{"formula": "Lu2Ga2SiGe3O14", "sg": "C2/m, #12", "xc": "DFT-PBEsol", "remark": "doubtful: the cell and its end members may not have kept one structure", "alloy formation enthalpy from the R-3m parent compounds Lu4SiGe3O14 and Ga4SiGe3O14 [meV/atom]": -1.313}